Computed values

V2RuBeP2 (space group P-4m2) was studied in r2SCAN+rVV10, where its unit cell volume (Z = 1) equals 70.74 Å³.

NiWS4 (space group P2/c) was studied in HISS, where its unit cell volume (Z = 2) equals 192.4 Å³.

Within DFT (r2SCAN), CsRbNa2SeS (space group Imm2) is found to have a unit cell volume of 738.3 Å³ and a number of formula units Z of 4.

Within r2SCAN+rVV10, Tl2ZnBr4 (space group P42/mcm) is found to have a unit cell volume of 432.9 Å³ and a number of formula units Z of 2.